Q: What does r2SCAN give for monoclinic LaGaGe (Cc)?
A: The computed band gap is 0.0 eV.

Task: estimate the r²SCANh result for γ-CuI.
Answer: computed band gap 2.5 eV
As measured, it has a band gap of 3.0 eV.

Q: What does HSE06 give for monoclinic SrCuIn (C2/m) (using the SrAgIn cell parameters)?
A: The computed band gap is 0.0 eV.

Task: estimate the HSE06 result for MgVAsO6 (P-31c).
Answer: computed band gap 2.8 eV

Q: What does HSE06 give for NaAlS2 (Pbca)?
A: The computed band gap is 4.7 eV.

Task: estimate the HSE06 result for tetragonal Cd4SSe2Te (P4/mmm) (external pressure of 3 GPa).
Answer: computed band gap 0.0 eV

Task: estimate the r²SCAN+U result for monoclinic MnInF5 (C2/c).
Answer: computed band gap 2.6 eV

Task: estimate the HSE06 result for a random alloy of Hf0.259Ti0.741Se2 (P-3m1).
Answer: computed band gap 0.3 eV

Q: What does HSE06 give for monoclinic CsAuI2 (C2/m)?
A: The computed band gap is 3.8 eV.

Task: estimate the r2SCAN result for rhombohedral La2IrAl3 (R-3m).
Answer: computed band gap 0.0 eV

Q: What does HSE06 give for orthorhombic Pd2Se3 (Pmmn)?
A: The computed band gap is 0.9 eV.

Task: estimate the HSE06 result for orthorhombic NiPd3Sb2 (Cmc21).
Answer: computed band gap 0.0 eV